Calculations on AgZnGaS3 [I-42d] with r2SCAN yield a total moment μ_tot of 0.00 μB per formula unit. Calculations on ReMn3Sb2 [P-4m2, No. 115] with r2SCAN yield a total moment μ_tot of 4.5 μB per formula unit. Calculations on CoZnTe2 [P-4m2, No. 115] with PBEsol yield a total moment μ_tot of 0.00 μB per formula unit. Calculations on CuCd4O5 [C2/m] with r2SCAN+U yield a total moment μ_tot of 0.00 μB per formula unit. Calculations on MgNi2Ge2 [P-3m1, No. 164] with HSE06 yield a total moment μ_tot of 0.00 μB per formula unit. Calculations on FeNi [Pm-3m, No. 221] with LDA yield a total moment μ_tot of 3.28 μB per formula unit. With PBE, we obtain for NaYIn2F6 [Fm-3m, No. 225] a total moment μ_tot of 0.00 μB per formula unit. With r2SCAN+U, we obtain for SrNi2O5 [P-1, No. 2] a total moment μ_tot of 0.00 μB per formula unit. Calculations on MgZn2N2 [P-3m1, No. 164] with r2SCAN yield a total moment μ_tot of 0.00 μB per formula unit. With PBEsol+SOC, we obtain for Hf2SnV2Se10 [P-3m1, No. 164] (remark: another spin order may be lower) a total moment μ_tot of 2.24 μB per formula unit. With r2SCAN, we obtain for Cs2VCl4Br2 [I4/mmm, No. 139] a total moment μ_tot of 1.00 μB per formula unit. Calculations on MnIrCoSn [F-43m, No. 216] with LDA (VWN) yield a total moment μ_tot of 5.01 μB per formula unit. Calculations on InVO4 [Pnma, No. 62] with r2SCAN+rVV10 yield a total moment μ_tot of 0.00 μB per formula unit. With r2SCAN, we obtain for AlB8 [P-3m1, No. 164] a total moment μ_tot of 0.00 μB per formula unit. With PBEsol, we obtain for LiGdPtGe2 [I-4m2, No. 119] (remark: another spin order may be lower) a total moment μ_tot of 7.05 μB per formula unit. With r2SCAN+rVV10, we obtain for Ca2SbI [R-3m, No. 166] a total moment μ_tot of 0.00 μB per formula unit. Calculations on Co2Cu7Sn3 [Imm2, No. 44] with PBEsol (remark: another spin order may be lower) yield a total moment μ_tot of 0.59 μB per formula unit. Calculations on CsMoH3 [Pm-3m] with PBE (remark: another spin order may be lower) yield a total moment μ_tot of 3.37 μB per formula unit. Calculations on cohenite (Fe3C) with LDA yield a total moment μ_tot of 5.65 μB per formula unit. With OFR2, we obtain for TaRhCo4 [F-43m, No. 216] a total moment μ_tot of 6.13 μB per formula unit. Calculations on U2N2Te [I4/mmm] with SCAN+rVV10 yield a total moment μ_tot of 4.0 μB per formula unit. With r2SCAN, we obtain for KZr5N6 [R-3m] (remark: the magnetic order is undecided) a total moment μ_tot of 0.46 μB per formula unit. With vdW-DF3-opt2, we obtain for BiGeTe [P-3m1, No. 164] a total moment μ_tot of 0.00 μB per formula unit. With HSE06, we obtain for BeSiSb2 [I-42d] a total moment μ_tot of 0.00 μB per formula unit.